## hexagonal Fe3Co7 in P-6m2, no. 187, zinc-on-cobalt substitution (site 1 of 4), 14.3% Zn-doped
PBEsol results
density of states within about 0.4 eV of the Fermi level: 1.234 states/eV per atom
spin polarisation near the Fermi level: -15.81 %
net spin moment of the cell: 14.68 μB
largest spin moment on one atom: 2.118 μB

## MoCr22C6 in Fm-3m
r2SCAN results
field gradient Vzz (Mo): 1.60 ×10²¹ V/m²
field gradient's asymmetry (Mo): 0.90
quadrupole coupling size (Mo): 0.850 MHz
highest NQR line (Mo): 0.229 MHz
field gradient Vzz (C): 0.64 ×10²¹ V/m²
field gradient's asymmetry (C): 0.31

## monoclinic MgFeSb6 in C2/m, no. 12
r2SCAN+rVV10 results
states at Fermi level with spin-orbit coupling: 0.35 per eV per atom

## tetragonal Li2CdSnTe4 in I-4, no. 82
r2SCAN results
net magnetic moment: 0.00 μB per atom

## rhombohedral Y2InN in R-3m, no. 166
r2SCAN results
volume: 21.1 Å³ per atom

## Al5PAsSb3 in Imm2, at 2 GPa
SevenNet-l3i5+D3(BJ) (machine-learned potential) results
volume: 25.2 Å³ per atom

## monoclinic MoPdSe4 in P2_1/c, no. 14
SevenNet-0 (machine-learned potential) results
bulk modulus: 80 GPa

## orthorhombic BaMnO2Se in Cmcm, no. 63, 300 K
r2SCAN results
frequency below which heat is carried (50%): 74 cm-1
frequency below which heat is carried (90%): 288 cm-1